ZrNbC2 [R-3m], (10-14) surface, ending in ZrNbC2 over ZrNbC2 / r2SCAN / outward relaxation of surface C atoms relative to the slab center 0.01 Å / outward relaxation of surface Zr atoms relative to the slab center -0.05 Å / outward relaxation of surface Nb atoms relative to the slab center -0.17 Å
MgNiO3 [Pnma, No. 62], (100) surface plane, terminated by 2 O over Mg / r2SCAN+U / outward relaxation of surface O atoms relative to the slab center -0.17 Å
Y6RuO12 [R-3, No. 148], (0001) surface plane, terminated by 3 O over 3 O and 3 Y / r2SCAN / outward relaxation of surface O atoms relative to the slab center -0.09 Å
Mg2Cd2Te3Se [C2], (101) surface, ending in Mg2Cd2Te3Se over Mg2Cd2Te3Se / r2SCAN+rVV10 / outward relaxation of surface Cd atoms relative to the slab center -0.57 Å / outward relaxation of surface Te atoms relative to the slab center 0.25 Å / outward relaxation of surface Mg atoms relative to the slab center -0.51 Å / outward relaxation of surface Se atoms relative to the slab center 0.06 Å
Y3C [Immm, No. 71], (001) surface plane, terminated by Y over YC / r2SCAN+rVV10 / outward relaxation of surface Y atoms relative to the slab center -0.08 Å
Pb9O4Br10 [P4/n, No. 85], (110) surface plane, terminated by a half layer of PbBr over Br / r2SCAN+rVV10 / outward relaxation of surface Pb atoms relative to the slab center -0.49 Å / outward relaxation of surface Br atoms relative to the slab center 0.44 Å
Li2SnTeO6 [Pnn2], (010) surface, ending in O over 2 O / r2SCAN / outward relaxation of surface O atoms relative to the slab center -0.53 Å
MgO [Fm-3m], (100) surface, ending in MgO over MgO / r2SCAN / outward relaxation of surface Mg atoms relative to the slab center -0.02 Å / outward relaxation of surface O atoms relative to the slab center 0.02 Å
K2(OH)Br [P21/m], (001) surface, ending in K over Br / r2SCAN / outward relaxation of surface K atoms relative to the slab center -0.14 Å
Mg2MoB6 [P6/mmm], (10-10) surface, ending in MgB2 over MoB2 / r2SCAN / outward relaxation of surface B atoms relative to the slab center -0.13 Å / outward relaxation of surface Mg atoms relative to the slab center 0.16 Å
LaCuMgSe3 [P21/m, No. 11], (001) surface plane, terminated by Se over MgSe / r2SCAN / outward relaxation of surface Se atoms relative to the slab center 0.07 Å
Sc4BBi2 [I4/mmm], (001) surface, ending in Sc over Bi / r2SCAN / outward relaxation of surface Sc atoms relative to the slab center -0.08 Å
hcp technetium, (0001) surface plane, terminated by Tc over Tc / r2SCAN / outward relaxation of surface Tc atoms relative to the slab center -0.06 Å
GdTiO3 [Pnma, No. 62], (001) surface plane, terminated by 2 O over O / r2SCAN / outward relaxation of surface O atoms relative to the slab center -0.19 Å
HfNbC2 [R-3m], (10-11) surface, ending in half a plane of Nb over C / r2SCAN / outward relaxation of surface Nb atoms relative to the slab center -0.24 Å
Dy2Co(SO4)2(TeO3)2 [P-1, No. 2], (010) surface plane, terminated by O over O and OTe / r2SCAN+U / outward relaxation of surface O atoms relative to the slab center -0.13 Å
TaCo2B [P21/c, No. 14], (010) surface plane, terminated by 2 Co over TaB / r2SCAN / outward relaxation of surface Co atoms relative to the slab center -0.08 Å
Ba4Ir2O9 [P-3m1], (10-10) surface, ending in half a plane of O over O / r2SCAN / outward relaxation of surface O atoms relative to the slab center 0.28 Å
Ba2MnPd3Sb4 [P-4m2, No. 115], (112) surface plane, terminated by PdSb over Ba2MnPdSb2 / r2SCAN+rVV10 / outward relaxation of surface Sb atoms relative to the slab center -0.14 Å / outward relaxation of surface Pd atoms relative to the slab center -0.39 Å
Ti4InN [Cmcm, No. 63], (010) surface plane, terminated by a half layer of Ti over TiInN / r2SCAN / outward relaxation of surface Ti atoms relative to the slab center -0.18 Å
SrCu2Si [R-3m], (10-11) surface, ending in half a plane of Sr over Cu / r2SCAN / outward relaxation of surface Sr atoms relative to the slab center -0.11 Å
CaSn [Cmcm, No. 63], (001) surface plane, terminated by CaSn over CaSn / r2SCAN / outward relaxation of surface Ca atoms relative to the slab center 0.17 Å / outward relaxation of surface Sn atoms relative to the slab center 0.27 Å
CsCd4As3 [P4/mmm], (101) surface, ending in half a plane of Cs over Cd / r2SCAN+rVV10 / outward relaxation of surface Cs atoms relative to the slab center -0.21 Å
tricopper silicide [Pmmn, No. 59], (100) surface plane, terminated by Cu3Si over Cu3Si / r2SCAN / outward relaxation of surface Cu atoms relative to the slab center 0.02 Å / outward relaxation of surface Si atoms relative to the slab center 0.06 Å
ordered Hf0.75Ti0.25O2 [P-1, No. 2], (010) surface plane, terminated by 2 O over 2 O and 2 Hf / r2SCAN / outward relaxation of surface O atoms relative to the slab center -0.11 Å
Ni8N [Fm-3m, No. 225], (110) surface plane, terminated by a half layer of Ni over Ni4N / r2SCAN / outward relaxation of surface Ni atoms relative to the slab center -0.20 Å
Ti4VRh3 [I4/mmm, No. 139], (100) surface plane, terminated by Ti4VRh3 over Ti4VRh3 / r2SCAN / outward relaxation of surface Rh atoms relative to the slab center -0.16 Å / outward relaxation of surface Ti atoms relative to the slab center 0.02 Å / outward relaxation of surface V atoms relative to the slab center 0.05 Å
CrB-type ScSi [Cmcm], (001) surface, ending in ScSi over ScSi / r2SCAN / outward relaxation of surface Sc atoms relative to the slab center -0.01 Å / outward relaxation of surface Si atoms relative to the slab center 0.12 Å
Sc2RhCuGa4 [Amm2, No. 38], (100) surface plane, terminated by a half layer of ScCu over Ga / r2SCAN / outward relaxation of surface Sc atoms relative to the slab center -0.46 Å / outward relaxation of surface Cu atoms relative to the slab center -0.56 Å
Tl2MnF5·H2O [Cmcm, No. 63], (110) surface plane, terminated by a half layer of Tl over O / r2SCAN+U+rVV10 / outward relaxation of surface Tl atoms relative to the slab center -0.21 Å
strontium metaphosphate [P21/c, No. 14], (011) surface plane, terminated by O over PO2 / r2SCAN / outward relaxation of surface O atoms relative to the slab center 0.16 Å
Zr3Al2 [P42/mnm, No. 136], (100) surface plane, terminated by a half layer of Zr over 2 Al / r2SCAN / outward relaxation of surface Zr atoms relative to the slab center -0.32 Å